First-principles data

(10-10) In2AlPAs2 surface (P-3m1, No. 164), 13.4 Å film / rev-vdW-DF2 (remark: doubtful: it includes the strain energy of another functional's geometry) / γ_surf 0.66 J/m^2
(20-3) AgBi5S8 surface (C2/m, No. 12) / DFT (r2SCAN) (remark: may be polar) / γ_surf 0.36 J/m^2
niccolite (NiAs), (20-21) facet, no spin / DFT (r2SCAN) / γ_surf 0.91 J/m^2
(001) In2GeTe surface (I-42d, No. 122) / DFT (r2SCAN) / γ_surf 0.60 J/m^2
(10-10) Zr5Al4 surface (P63/mcm, No. 193) / DFT (r2SCAN) / γ_surf 1.72 J/m^2
(101) Mg2AsBr surface (I-42d, No. 122) / DFT (r2SCAN) / γ_surf 0.41 J/m^2
(111) TmSb surface (Fm-3m, No. 225), outermost layer a half-occupied layer of Sb, subsurface Tm / r2SCAN+rVV10 / γ_surf 1.72 J/m^2
antiperovskite Co3SnC (Pm-3m), (111) surface / DFT (r2SCAN) / γ_surf 1.67 J/m^2
(100) spinel Hf3N4 surface / DFT (r2SCAN) / γ_surf 1.35 J/m^2
(11-22) WFe2 Laves phase surface / DFT (r2SCAN) / γ_surf 2.87 J/m^2
(001) WCr surface (Imma, No. 74), 12.8 Å film / DFT (PBEsol) / γ_surf 3.40 J/m^2
(110) Fe11B3 surface (Fm-3m, No. 225) / DFT (r2SCAN) / γ_surf 2.44 J/m^2
(11-20) SrLuGa3S7 surface (P31c, No. 159) / r2SCAN+rVV10 / γ_surf 0.62 J/m^2
(10-10) Ac6IrO12 surface (R-3, No. 148) / DFT (r2SCAN) / γ_surf 0.89 J/m^2
(0001) Li3GeS2 surface (R-3m, No. 166) / DFT (r2SCAN) / γ_surf 0.26 J/m^2
(10-12) BaTiV2O8 surface (P-3m1, No. 164), outermost layer O, subsurface O / DFT (r2SCAN) / γ_surf 0.48 J/m^2